Computed values

* GaS2BrO8 (C2/m): r2SCAN density of states effective mass for electrons 2.6 m₀, conduction band effective density of states Nc at 300 K 1.1e+20 per cm³, CB1–CB2 separation 2.13 eV, hole effective mass mh* 3.4 m₀, hole density-of-states effective mass 6.1 m₀, valence-band effective DOS at 300 K 3.8e+20 per cm³
* In2V2TaC2 (No. 164): PBEsol mean atomic volume 14.0 Å^3/atom
* CaCrO5As (No. 15), calculated at 300 K: r2SCAN+U lattice thermal conductivity κL 4.6 W/(m·K), isotopically pure lattice thermal conductivity 4.6 W/(m·K), κL at 100 nm grain size 3.6 W/(m·K), thermal diffusivity α (lattice only) 1.8 mm²/s, constant-volume heat capacity 2.55 MJ/(m³ K), specific-heat-weighted anharmonic phonon linewidth in percent of frequency 2.4
* L12 Al3Ho, (2 2 1) surface plane: r2SCAN surface energy per unit area 1.24 J/m2
* PtF4 (No. 43): r2SCAN phonon frequency ω of the mode with the highest Raman intensity 565 cm-1, area % of the strongest Raman peak 32, absolute Raman scattering efficiency of the strongest line 1400 ×10⁻⁹ per cm per sr, differential Raman cross section per unit volume summed over all lines 4400 ×10⁻⁹ per cm per sr, average high-frequency dielectric constant ε∞ 3.61
* InAg2 (No. 187), neutral vacant Ag site (Va_Ag) (site 3 of 4), cell size N_atoms = 48: PBEsol (remark: doubtful) near-Fermi-level density of states (DOS, window half-width ≈ 0.4 eV) 0.252 states/eV per atom
* AlAgTe2 (No. 33): MACE-MPA-0 (machine-learned potential) ΔHf -0.39 eV atom⁻¹
* C18H16N2O2 (No. 30): r2SCAN+rVV10 mean Bader atomic volume of carbon 9.1 Å^3, mean Bader atomic volume of hydrogen 6.5 Å^3, mean Bader atomic volume of oxygen 18.5 Å^3, mean Bader atomic volume of nitrogen 11.5 Å^3
* 1T-VSeS: r2SCAN+rVV10 absorption cross section per unit volume of a small sphere in water from 400 to 700 nm 16 μm²/μm³, absorption cross section per unit volume of a small sphere in water from 700 to 1350 nm 4.4 μm²/μm³
* SnY2C (No. 166): r2SCAN energy width ΔE of the hyperbolic window 0.47 eV, absorptive part ε2 of the interband dielectric function averaged from 800 to 2500 nm 11
* SnPbC2Si8 (P1): TM (remark: doubtful: it includes the strain energy of another functional's geometry) ΔHf 0.28 eV atom⁻¹
* HfPd9Sb2 (P4/mmm): r2SCAN ε′(633 nm) 4.9, optical dielectric constant (imaginary part, 633 nm) 31